DFT-PBEsol run on lanthanum oxide (La₂O) (P6₃mc, no. 186) finished: volume of the conventional unit cell (6 atoms) = 147.3 Å³
DFT-r2SCAN run on aluminum tin fluoride (Al₂Sn₃F₁₂) (C2/m, no. 12) finished: volume of the conventional unit cell = 977.2 Å³, number of atoms in the cell = 68
WC run on Sr5La (P4/mmm) finished: volume of the conventional unit cell = 273.0 Å³, number of formula units Z = 1, volume per atom = 45.50 Å³
DFT-PBE run on intermetallic Au₂Cu₃NiSn₂ (Pm, no. 6) finished: volume of the conventional unit cell (Z = 1) = 128.1 Å³
PBEsol+D3(BJ) run on SrMg2S3 (P-3m1) finished: volume of the conventional unit cell (Z = 1) = 117.2 Å³
vdW-DF3-opt2 run on cubic antiperovskite Ni₃InC finished: volume of the conventional unit cell (Z = 1) = 56.83 Å³
DFT-r2SCAN run on calcium nickel gallium boride (CaNi₂Ga₂B) (P4/mmm, no. 123) finished: volume of the conventional unit cell (Z = 1) = 86.46 Å³
PW91 run on rubidium potassium gold oxide (RbK₂AuO) (P4/mmm, no. 123) finished: volume of the conventional unit cell (Z = 1) = 157.5 Å³
DFT-r2SCAN run on intermetallic Cd₇Cu (Cmmm, no. 65) finished: volume of the conventional unit cell (16 atoms) = 328.8 Å³, volume per atom = 20.55 Å³
r2SCAN+rVV10 run on GdSeI (Pmmn, no. 59) finished: volume of the conventional unit cell (6 atoms) = 215.6 Å³, volume per atom = 35.94 Å³
r2SCAN+rVV10 run on potassium plutonium selenide (KPuSe₄) (P4/nbm, no. 125) finished: volume of the conventional unit cell = 326.0 Å³, number of atoms in the cell = 12
MACE-MPA-0 (machine-learned potential) run on MgCdZn2O4 (P3m1) finished: volume of the conventional unit cell = 107.2 Å³, number of formula units Z = 1